First-principles data

formula; symmetry; functional; remark; result
Co₂FeVN; Pmmm; optB88-vdW; another spin order may be lower; total magnetic moment per formula unit 2.78 μB
neodymium oxyfluoride (NdOF); P4/nmm; r²SCAN; another spin order may be lower; magnetic moment per formula unit 3.0 μB
ScCu₃S₃; P-31c; r²SCAN; -; magnetic moment per formula unit 0.00 μB
PtFe₇; Im-3m; GGA-PBE; -; magnetic moment 17.88 μB/formula unit
HfFeGe; P63/mmc; rSCAN; another spin order may be lower; magnetic moment 2.26 μB/formula unit
Hf2BiH; P4/nmm; r2SCAN+rVV10; -; magnetic moment 0.00 μB per formula unit
Li2BaTiO4; I-42m; HSE; -; net magnetic moment 0.00 μB per formula unit
Ni3CoPt4; C2/m; optPBE-vdW; another spin order may be lower; magnetic moment 5.18 μB/formula unit
K4OBr2; I4/mmm; GGA-PBE; -; total magnetic moment 0.00 μB/formula unit
Fe₂Pb₄O₇; C2/m; r2SCAN+U; -; magnetic moment 0.00 μB/formula unit
Ca₂BN₂; R-3m; GGA-PBEsol; -; magnetic moment 0.00 μB per formula unit
ErCsS₂; R-3m; r2SCAN+SOC; other calculations of this phase find no net moment; net magnetic moment 2.95 μB/formula unit